Ba2Sr2As2O in No. 139; r²SCAN + SOC (remark: The undoped crystal's own electrons and holes change the coefficient by 10 μV/K or more up to 10¹⁸ per cm³ at 900 K, and the second set's often at heavier doping and lower temperature too. Those values hang on the gap, and on giving electrons and holes the same relaxation time. r2SCAN usually makes a gap too narrow. HSE06 gives these bands a gap of 1.07 eV); intrinsic σ/τ along the a axis at 600 K 0.0016 ×10¹⁸ per Ω m s; intrinsic σ/τ along the a axis at 900 K 0.042 ×10¹⁸ per Ω m s; c-axis electrical conductivity per relaxation time σ/τ of the undoped material at 600 K 0.00029 ×10¹⁸ per Ω m s; c-axis electrical conductivity per relaxation time σ/τ of the undoped material at 900 K 0.0071 ×10¹⁸ per Ω m s
Ba3Sr3Sb2N2 in P63/mmc; HSE06 + SOC; undoped conductivity σ divided by scattering time τ at 600 K 1.9e-05 ×10¹⁸ per Ω m s; undoped conductivity σ divided by scattering time τ at 900 K 0.0022 ×10¹⁸ per Ω m s
LaCuZnP2 in P3m1; r²SCAN + SOC (remark: The undoped crystal's own electrons and holes change the coefficient by 10 μV/K or more up to 10¹⁸ per cm³ at 300 K, up to 10¹⁹ at 600 K and up to 10²⁰ at 900 K, and the second set's often at heavier doping and lower temperature too. Those values, of which some even have their sign reversed, hang on the gap, and on giving electrons and holes the same relaxation time. r2SCAN usually makes a gap too narrow. HSE06 gives these bands a gap of 0.48 eV); undoped conductivity σ divided by scattering time τ at 300 K 0.023 ×10¹⁸ per Ω m s; undoped conductivity σ divided by scattering time τ at 600 K 0.72 ×10¹⁸ per Ω m s; undoped conductivity σ divided by scattering time τ at 900 K 2.8 ×10¹⁸ per Ω m s
Ag3NSeO3 in R3c; r²SCAN + SOC (remark: The undoped crystal's own electrons and holes change the coefficient by 10 μV/K or more up to 10¹⁹ per cm³ at 900 K, and the second set's often at heavier doping and lower temperature too. Those values, of which some even have their sign reversed, hang on the gap, and on giving electrons and holes the same relaxation time. r2SCAN usually makes a gap too narrow. HSE06 gives these bands a gap of 1.84 eV); intrinsic σ/τ along the a axis at 600 K 0.0016 ×10¹⁸ per Ω m s; intrinsic σ/τ along the a axis at 900 K 0.054 ×10¹⁸ per Ω m s; c-axis electrical conductivity per relaxation time σ/τ of the undoped material at 600 K 0.0013 ×10¹⁸ per Ω m s; c-axis electrical conductivity per relaxation time σ/τ of the undoped material at 900 K 0.046 ×10¹⁸ per Ω m s
BaIn in No. 63; r²SCAN + SOC (remark: The undoped crystal's own electrons and holes change the coefficient by 10 μV/K or more up to 10²¹ per cm³ at 300 K, up to 10²¹ at 600 K and up to 10²¹ at 900 K, and the second set's often at heavier doping and lower temperature too. Those values, of which some even have their sign reversed, hang on the overlap, and on giving electrons and holes the same relaxation time. r2SCAN can close a real gap. HSE06 gives these bands no gap); intrinsic σ/τ along the a axis at 300 K 69 ×10¹⁸ per Ω m s; intrinsic σ/τ along the a axis at 600 K 71 ×10¹⁸ per Ω m s; intrinsic σ/τ along the a axis at 900 K 76 ×10¹⁸ per Ω m s; intrinsic electrical conductivity in the b direction divided by the relaxation time at 300 K 77 ×10¹⁸ per Ω m s; intrinsic electrical conductivity in the b direction divided by the relaxation time at 600 K 77 ×10¹⁸ per Ω m s; intrinsic electrical conductivity in the b direction divided by the relaxation time at 900 K 77 ×10¹⁸ per Ω m s
NbRhGe in Pnma; r²SCAN + SOC (remark: The undoped crystal's own electrons and holes change the coefficient by 10 μV/K or more up to 10²¹ per cm³ at 300 K, up to 10²¹ at 600 K and up to 10²¹ at 900 K, and the second set's often at heavier doping and lower temperature too. Those values hang on the overlap, and on giving electrons and holes the same relaxation time. HSE06 gives these bands no gap); intrinsic σ/τ along the a axis at 300 K 49 ×10¹⁸ per Ω m s; intrinsic σ/τ along the a axis at 600 K 52 ×10¹⁸ per Ω m s; intrinsic σ/τ along the a axis at 900 K 55 ×10¹⁸ per Ω m s; intrinsic electrical conductivity in the b direction divided by the relaxation time at 300 K 60 ×10¹⁸ per Ω m s; intrinsic electrical conductivity in the b direction divided by the relaxation time at 600 K 66 ×10¹⁸ per Ω m s; intrinsic electrical conductivity in the b direction divided by the relaxation time at 900 K 74 ×10¹⁸ per Ω m s
Nb4AlC3 in P63/mmc; r²SCAN + SOC (remark: The undoped crystal's own electrons and holes change the coefficient by 10 μV/K or more up to 10²¹ per cm³ at 300 K, up to 10²¹ at 600 K and up to 10²¹ at 900 K, and the second set's often at heavier doping and lower temperature too. Those values, of which some even have their sign reversed, hang on the overlap, and on giving electrons and holes the same relaxation time. r2SCAN can close a real gap. HSE06 gives these bands no gap); intrinsic σ/τ along the a axis at 300 K 240 ×10¹⁸ per Ω m s; intrinsic σ/τ along the a axis at 600 K 240 ×10¹⁸ per Ω m s; intrinsic σ/τ along the a axis at 900 K 240 ×10¹⁸ per Ω m s
C14 HfAl2 in No. 194; r²SCAN + SOC (remark: The undoped crystal's own electrons and holes change the coefficient by 10 μV/K or more up to 10²¹ per cm³ at 300 K, up to 10²¹ at 600 K and up to 10²¹ at 900 K, and the second set's often at heavier doping and lower temperature too. Those values, of which some even have their sign reversed, hang on the overlap, and on giving electrons and holes the same relaxation time. HSE06 gives these bands no gap); intrinsic σ/τ along the a axis at 300 K 67 ×10¹⁸ per Ω m s; intrinsic σ/τ along the a axis at 600 K 87 ×10¹⁸ per Ω m s; intrinsic σ/τ along the a axis at 900 K 100 ×10¹⁸ per Ω m s; c-axis electrical conductivity per relaxation time σ/τ of the undoped material at 300 K 87 ×10¹⁸ per Ω m s; c-axis electrical conductivity per relaxation time σ/τ of the undoped material at 600 K 100 ×10¹⁸ per Ω m s; c-axis electrical conductivity per relaxation time σ/τ of the undoped material at 900 K 120 ×10¹⁸ per Ω m s